r2SCAN meta-GGA predicts that ErRhSn in P-62m has a S_vib at 50 K of 17.4 J/(mol K), a S_vib at 100 K of 50.1 J/(mol K), a S_vib at 200 K of 95.4 J/(mol K), a S_vib at 298 K of 123.9 J/(mol K), a S_vib at 600 K of 175.5 J/(mol K) and a S_vib at 1000 K of 213.6 J/(mol K).
r2SCAN meta-GGA gives BaCuIn2Sn in I4mm, no. 107 a hull distance of 9 meV/atom, a cohesion energy of 3.25 eV atom⁻¹, a N(E_F) of 0.35 per eV per atom, a band-structure Sommerfeld coefficient γ_band of 4.10 mJ/(mol K²), a mass per unit volume of 6.88 g cm⁻³ and a spin-orbit-corrected formation energy per atom of -0.459 eV atom⁻¹.
r2SCAN meta-GGA predicts that La5Ni6In11 in Cmmm, no. 65 has a C_V at 50 K of 251 J/(mol K), a C_V at 100 K of 431 J/(mol K), a C_V at 200 K of 515 J/(mol K), a C_V at 298 K of 532 J/(mol K), a C_V at 600 K of 546 J/(mol K) and a C_V at 1000 K of 548 J/(mol K).
r2SCAN meta-GGA gives Pd2Pt4Cu in C2/m, no. 12 a hull distance of 37 meV/atom, a cohesion energy of 5.03 eV atom⁻¹, a N(E_F) of 1.26 per eV per atom, a band-structure Sommerfeld coefficient γ_band of 20.72 mJ/(mol K²), a mass per unit volume of 17.07 g cm⁻³ and a spin-orbit-corrected formation energy per atom of -0.062 eV atom⁻¹.
PBEsol+DMFT predicts that ZrCoNiZn in F-43m, no. 216 has a coefficient of the T-linear term in the electronic heat capacity of 11.256 mJ/(mol K²).
r2SCAN meta-GGA predicts that Sc2Ir12Si7 in P-6, no. 174 has a hull distance of 0.0 meV/atom, a cohesion energy of 6.86 eV atom⁻¹, a N(E_F) of 0.26 per eV per atom, a band-structure Sommerfeld coefficient γ_band of 13.0 mJ/(mol K²), a mass per unit volume of 14.05 g cm⁻³ and a spin-orbit-corrected formation energy per atom of -0.825 eV atom⁻¹.
r2SCAN+rVV10 predicts that LiAg2Cl6 in P21/c has a hull distance of 46 meV/atom, a cohesion energy of 2.59 eV atom⁻¹, a N(E_F) of 0.49 per eV per atom, a band-structure Sommerfeld coefficient γ_band of 10.35 mJ/(mol K²) and a mass per unit volume of 3.59 g cm⁻³.
PBEsol+DMFT predicts that TaMnTe2 in P2_1/c, no. 14 (remark: doubtful: the k-mesh, or the interpolation on it, may be too coarse) has a coefficient of the T-linear term in the electronic heat capacity of 11.640 mJ/(mol K²).
r2SCAN, harmonic predicts that Y6IrS5 in C2/m, no. 12 has a first phonon band gap edge ratio from r2SCAN (upper/lower, 1 when there is no gap) of 1.22, a r2SCAN zero-point vibrational energy of 33.2 meV/atom and a r2SCAN vibrational entropy at 298 K of 382 J/(mol K).
PBEsol+DMFT gives LiSc2Ni in P4/mmm, no. 123 a coefficient of the T-linear term in the electronic heat capacity of 7.916 mJ/(mol K²).
r2SCAN meta-GGA predicts that SrInGe in Pnma has a hull distance of 40 meV/atom, a cohesion energy of 3.25 eV atom⁻¹, a N(E_F) of 0.27 per eV per atom, a band-structure Sommerfeld coefficient γ_band of 1.89 mJ/(mol K²) and a mass per unit volume of 5.59 g cm⁻³.
r2SCAN meta-GGA gives amorphous Co72Ta16B12 (remark: a learned potential made the glass) a S_vib(300 K) of 3.45 k_B per atom and a ZPE of 41.9 meV/atom.
r2SCAN meta-GGA predicts that Ba12IrAu6 in R-3, no. 148 has a hull distance of 4 meV/atom, a cohesion energy of 3.31 eV atom⁻¹, a N(E_F) of 0.61 per eV per atom, a band-structure Sommerfeld coefficient γ_band of 27.2 mJ/(mol K²), a mass per unit volume of 6.14 g cm⁻³ and a spin-orbit-corrected formation energy per atom of -0.555 eV atom⁻¹.
r2SCAN+rVV10 predicts that Y2ScTe3 in Immm, no. 71 has a hull distance of 56 meV/atom, a cohesion energy of 4.85 eV atom⁻¹, a N(E_F) of 0.60 per eV per atom, a band-structure Sommerfeld coefficient γ_band of 8.40 mJ/(mol K²), a mass per unit volume of 6.05 g cm⁻³ and a spin-orbit-corrected formation energy per atom of -1.441 eV atom⁻¹.
r2SCAN meta-GGA predicts that Ca3Zn2In in P4/mmm, no. 123 has a hull distance of 41 meV/atom, a cohesion energy of 2.28 eV atom⁻¹, a N(E_F) of 0.52 per eV per atom, a band-structure Sommerfeld coefficient γ_band of 7.32 mJ/(mol K²) and a mass per unit volume of 3.94 g cm⁻³.
r2SCAN meta-GGA predicts that Li4PtHgGe2 in P-4m2, no. 115 has a hull distance of 0.0 meV/atom, a cohesion energy of 3.03 eV atom⁻¹, a N(E_F) of 0.24 per eV per atom, a band-structure Sommerfeld coefficient γ_band of 4.56 mJ/(mol K²), a mass per unit volume of 7.89 g cm⁻³ and a spin-orbit-corrected formation energy per atom of -0.511 eV atom⁻¹.